- AuAgSe (Cmcm): DFT (r2SCAN) mean atoms-in-molecules (AIM) basin volume for Ag 20.4 Å^3, mean atoms-in-molecules (AIM) basin volume for Au 25.8 Å^3, mean atoms-in-molecules (AIM) basin volume for Se 25.2 Å^3
- Sr2H2IBr (P4mm): r²SCAN+rVV10 mean atoms-in-molecules (AIM) basin volume for Sr 19.0 Å^3, mean atoms-in-molecules (AIM) basin volume for H 11.8 Å^3, mean atoms-in-molecules (AIM) basin volume for I 44.5 Å^3, mean atoms-in-molecules (AIM) basin volume for Br 35.5 Å^3